formula	symmetry	functional	remark	total spin moment [μB/formula unit]
Nb₃Co₂Al₃	P6̄2m	PBEsol+SOC	another spin order may be lower	1.69
Ga₇Te₁₀	R32	r2SCAN+rVV10	-	0.00
Ta₃Te₄Se₂	C2/m	r2SCAN+rVV10	-	0.00
Co2ZrAl	Fm-3m	r2SCAN meta-GGA	-	0.00
CaAuMnSi2	I-4m2	HSE06 hybrid DFT	another spin order may be lower	4.19
Mg₂NbMoO₆	R3	r2SCAN+U	-	0.00
CuSiO₃	Pnma	r2SCAN+U+rVV10	-	0.00
CeAuGe	P6₃mc	DFT (PBEsol)	other calculations of this phase find no net moment	0.99